First-principles data

L10 NiZn | DFT-PBE | DOS near E_F (about ±0.2 eV): 0.309 states/eV per atom | mean magnitude of the group velocity on the Fermi surface: 7.595 10⁵ m/s